First-principles data

At the MACE-MPA-0 (machine-learned potential) level, Ru2CaP2 in I4/mmm, #139 shows a volume of 16.4 Å³/atom.
At the r2SCAN+rVV10 level, Be5Zr in P6/mmm, #191 shows an energy of formation of -0.26 eV/atom.
According to r2SCAN+rVV10, AlZr2N MAX phase has a calculated band gap of 0.00 eV.
According to DFT (PBE), Nb6Zr2C3N5 in P3m1, #156 ((0001) in-plane biaxial strain of +3%, no out-of-plane cell relaxation) (remark: doubtful) has an energy relative to the unstrained cell of 33.84 meV/atom.
According to r2SCAN+rVV10, HgI2 in P63mc has a net moment of 0.00 μB/atom.
At the PET-OMat-S (machine-learned potential) level, SnTiY in P4/nmm, #129 shows an elastic constant C44 of 35.80 GPa and a Poisson's ratio (Hill average) of 0.294.
At the r2SCAN meta-GGA level, Tc4N3 in I4/mmm, #139 shows a net moment of 0.00 μB/atom.
At the PBE+D3(BJ) level, a two-dimensional crystal of WNbS2Se2 in Cm, #8 (1 layer thick) shows a cleavage energy of 0.61 J/m2.